Computed values

compound  symmetry  system  method  result
Al2NiY  Cmcm  -  r²SCAN  calculated band gap 0.0 eV
CdCu2GeS3Se  Cm  for T = 300 K  r²SCAN  frequency below which heat is carried (50%) 32 cm-1; frequency below which heat is carried (90%) 59 cm-1
AlBiSn2  P3m1  -  r²SCAN+rVV10  formation energy 0.1 eV per atom
S5SeSr6  C2/m  +0.75% (001) biaxial strain  r²SCAN  lowest optical phonon at the zone centre (negative if imaginary) 95.71 cm⁻¹